Computed values

## Pt3AgCu2Al2 [Pmmm], neutral Al vacancy, 32-atom cell
r2SCAN results
average outward displacement of the defect's nearest neighbors: -0.020 Å
largest displacement of a host atom: 0.143 Å

## MnIn2SnO6 [R-3], neutral antisite Sn on the In sublattice (Sn_In), 30 atoms per supercell
r2SCAN results
remark: not the ground state
average outward displacement of the defect's nearest neighbors: -0.070 Å
largest displacement of a host atom: 0.103 Å

## AgGa4Al3 [P-1], neutral missing Ga atom (v_Ga) (12-fold site), 32 atoms per supercell
PBEsol results
average outward displacement of the defect's nearest neighbors: -0.134 Å

## Y3Sn7 [Cmmm], neutral missing Sn atom (v_Sn) (site 2 of 4), 30 atoms per supercell
r2SCAN results
average outward displacement of the defect's nearest neighbors: -0.057 Å
largest displacement of a host atom: 0.304 Å

## Y8As4PSe3 [R-3m], neutral missing Y atom (v_Y) (next to 3 As, 1 P and 2 Se), 32 atoms per supercell
r2SCAN results
average outward displacement of the defect's nearest neighbors: 0.016 Å
largest displacement of a host atom: 0.095 Å

## Mg3Cd2ZnSe6 [P3m1], neutral missing Mg atom (v_Mg) (site 1 of 3), 48 atoms per supercell
r2SCAN results
average outward displacement of the defect's nearest neighbors: 0.000 Å
largest displacement of a host atom: 0.076 Å

## Ta3Nb2TiC6 [P1], neutral missing C atom (v_C) (site 1 of 6), 24 atoms per supercell
r2SCAN results
average outward displacement of the defect's nearest neighbors: 0.040 Å
largest displacement of a host atom: 0.052 Å

## Ti3Fe8Al [P3m1], neutral antisite Al on the Fe sublattice (Al_Fe) (site 2 of 4), 36 atoms per supercell
r2SCAN results
remark: doubtful
average outward displacement of the defect's nearest neighbors: 0.022 Å
largest displacement of a host atom: 0.050 Å